Calculated properties

Fe11O16 (Cc, #9), element: Fe by PBEsol+U+V (U and V by linear response) -> band gap calculated with PBEsol+U+V 2.33 eV